DFT results

At the DFT (PBE) level, CrB-type NbB (Cmcm) shows a cell volume of 92.56 Å³ and a number of atoms in the cell of 8. According to r2SCAN meta-GGA, NiFeP6 (C2/m) has a cell volume of 462.1 Å³ and a number of atoms in the cell of 32. According to GFN1-xTB (tight binding), Al7P5Sb2 (R3m) has a cell volume (hexagonal axes) of 936.4 Å³ and a number of formula units Z of 3. According to r2SCAN meta-GGA, ZnCaGe (P4/nmm) has a cell volume of 125.7 Å³ and a number of formula units Z of 2.